{"formula": "Pa3Be2Si4", "sg": "C2/m", "xc": "r²SCAN", "volume of the unit cell [Å³]": 316.3, "number of atoms in the cell": 18}
{"formula": "ReSi2CN3", "sg": "R3m", "xc": "r2SCAN+rVV10", "volume of the unit cell (hexagonal axes) [Å³]": 217.3, "number of atoms in the cell": 21, "volume per atom [Å³]": 10.35}
{"formula": "Rb6Si10O23", "sg": "P-62m", "xc": "r²SCAN", "volume of the unit cell (39 atoms) [Å³]": 649.7}
{"formula": "RhPt2Al3", "sg": "P4/mmm", "xc": "r²SCAN", "volume of the unit cell [Å³]": 84.11, "number of formula units Z": 1}
{"formula": "BaPbTa2O6", "sg": "P4/mmm", "xc": "PBEsol", "volume of the unit cell (10 atoms) [Å³]": 133.7, "volume per atom [Å³]": 13.37}
{"formula": "Pd4AuAgSn4", "sg": "Pm", "xc": "LDA", "volume of the unit cell [Å³]": 185.6, "number of formula units Z": 1, "volume per atom [Å³]": 18.56}
{"formula": "CrAg7", "sg": "I4/mmm", "xc": "PBEsol", "remark": "not the ground state", "volume of the unit cell [Å³]": 265.1, "number of formula units Z": 2}
{"formula": "ZrAsSe", "sg": "C2/m", "xc": "LDA", "volume of the unit cell (Z = 4) [Å³]": 234.2}
{"formula": "Ta2WMo2S10", "sg": "Cm", "xc": "r2SCAN+D3(BJ)", "volume of the unit cell (30 atoms) [Å³]": 550.3}
{"formula": "SrZrO3", "sg": "Imma", "xc": "rigid-ion Morse (force field)", "volume of the unit cell (Z = 4) [Å³]": 282.0, "volume per atom [Å³]": 14.10}
{"formula": "Sr3Ga3TaSi2O14", "sg": "P321", "xc": "r2SCAN+rVV10", "volume of the unit cell (23 atoms) [Å³]": 299.7}
{"formula": "MnP-type NiSi", "sg": "Pnma", "xc": "LDA", "volume of the unit cell [Å³]": 91.70, "number of atoms in the cell": 8}
{"formula": "InSb3STe5", "sg": "Pm", "xc": "MACE-MPA-0+D3(BJ) (machine-learned potential)", "volume of the unit cell [Å³]": 300.0, "number of formula units Z": 1}
{"formula": "Tl2TeCl4IBr", "sg": "I4", "xc": "HSE06", "volume of the unit cell (Z = 2) [Å³]": 614.8}
{"formula": "TiNbO4", "sg": "Cmmm", "xc": "MACE-MPA-0 (machine-learned potential)", "volume of the unit cell [Å³]": 138.3, "number of formula units Z": 2, "volume per atom [Å³]": 11.52}
{"formula": "CsPO3", "sg": "Cmc21", "xc": "PBE", "volume of the unit cell (Z = 4) [Å³]": 418.8}
{"formula": "Bi2HgSe4", "sg": "R-3m", "xc": "r2SCAN+rVV10", "volume of the unit cell (hexagonal axes, 21 atoms) [Å³]": 573.7}
{"formula": "Tl4Fe3Cl12", "sg": "I4/mmm", "xc": "r2SCAN+U+rVV10", "volume of the unit cell (38 atoms) [Å³]": 943.2}
{"formula": "Rh2Ge", "sg": "Fm-3m", "xc": "r²SCAN", "volume of the unit cell [Å³]": 185.4, "number of atoms in the cell": 12, "volume per atom [Å³]": 15.45}
{"formula": "K3RbPbP2", "sg": "R3m", "xc": "rSCAN", "volume of the unit cell (hexagonal axes) [Å³]": 837.0, "number of atoms in the cell": 21}
{"formula": "Tl2AgGaF6", "sg": "Fm-3m", "xc": "r²SCAN", "volume of the unit cell [Å³]": 636.4, "number of formula units Z": 4}
{"formula": "Lu6FeV5O24", "sg": "I-4m2", "xc": "r2SCAN+U", "volume of the unit cell (Z = 2) [Å³]": 917.3, "volume per atom [Å³]": 12.74}
{"formula": "matlockite-type SrClF", "sg": "P4/nmm", "xc": "r2SCAN+rVV10", "volume of the unit cell [Å³]": 116.6, "number of atoms in the cell": 6}
{"formula": "layered LiVO2", "sg": "R-3m", "xc": "r2SCANh", "volume of the unit cell (hexagonal axes) [Å³]": 106.2, "number of atoms in the cell": 12}
{"formula": "V8Co", "sg": "I4/mmm", "xc": "MEAM (force field)", "volume of the unit cell [Å³]": 240.0, "number of atoms in the cell": 18}
{"formula": "GdRh3", "sg": "P63/mmc", "xc": "r²SCAN", "volume of the unit cell (Z = 6) [Å³]": 414.0}
{"formula": "PtCu", "sg": "P213", "xc": "HSE06", "volume of the unit cell (8 atoms) [Å³]": 111.4}
{"formula": "SrCN2", "sg": "C2/m", "xc": "PET-OMAD-S (machine-learned potential)", "volume of the unit cell [Å³]": 134.7, "number of formula units Z": 2}
{"formula": "Ge6Si3P4S12", "sg": "P-43m", "xc": "r²SCAN", "volume of the unit cell [Å³]": 1260, "number of atoms in the cell": 25, "volume per atom [Å³]": 50.38}
{"formula": "ZnSnTe2", "sg": "R-3m", "xc": "r²SCAN", "volume of the unit cell (hexagonal axes, 24 atoms) [Å³]": 661.9, "volume per atom [Å³]": 27.58}
{"formula": "Ca3Zn11", "sg": "Immm", "xc": "PBEsol", "volume of the unit cell [Å³]": 493.4, "number of formula units Z": 2}
{"formula": "β-SiBr4", "xc": "rev-vdW-DF2", "volume of the unit cell [Å³]": 654.2, "number of formula units Z": 4}